Simulation summary

Sn2P2Se6 (P21/c) / SCAN / volume of the unit cell: 536.6 Å³ / number of atoms in the cell: 20
Y-Zr-Zn compound Y<sub>5</sub>ZrZn<sub>6</sub> (Cmmm, No. 65) / r2SCAN / volume of the unit cell: 524.2 Å³ / number of formula units Z: 2
hafnium titanium aluminum carbide Hf<sub>2</sub>TiAlC<sub>4</sub> (Pmmm, No. 47) / r2SCAN+SOC / volume of the unit cell (8 atoms): 91.10 Å³
Sc<sub>5</sub>NS<sub>4</sub> (Immm, No. 71) / r2SCAN+rVV10 / volume of the unit cell: 324.6 Å³ / number of formula units Z: 2
sodium iron aluminum oxide Na<sub>2</sub>FeAlO<sub>4</sub> (C222<sub>1</sub>, No. 20) / r2SCAN+U / volume of the unit cell (Z = 4): 422.4 Å³ / volume per atom: 13.20 Å³
BeCd6Se5Te2 (R3m) / HSE06 / volume of the unit cell (hexagonal axes): 1213 Å³ / number of formula units Z: 3 / volume per atom: 28.88 Å³
Ca<sub>2</sub>MgSi<sub>2</sub>S<sub>7</sub> (P-42<sub>1</sub>m, No. 113) / PBEsol / volume of the unit cell (Z = 2): 550.1 Å³
C<sub>12</sub>H<sub>14</sub>Cl<sub>2</sub>I<sub>4</sub>N<sub>2</sub>Pb (P2<sub>1</sub>/c, No. 14) / r2SCAN+rVV10 / volume of the unit cell: 1090 Å³ / number of formula units Z: 2 / volume per atom: 15.57 Å³
cesium hexachloroniobate(V) (R-3m, No. 166) / PET-MAD-S 1.6 (machine-learned potential) / volume of the unit cell (hexagonal axes, Z = 3): 768.2 Å³ / volume per atom: 32.01 Å³
gallium silicide GaSi<sub>3</sub> (P-1, No. 2) / r2SCAN / volume of the unit cell: 1619 Å³ / number of formula units Z: 20
Sn<sub>8</sub>Ge<sub>4</sub>PbSi<sub>3</sub> (P3m1, No. 156) / PBEsol / volume of the unit cell: 461.6 Å³ / number of formula units Z: 1
zinc-blende GaSb (F-43m) / r2SCAN+rVV10 / volume of the unit cell (Z = 4): 228.1 Å³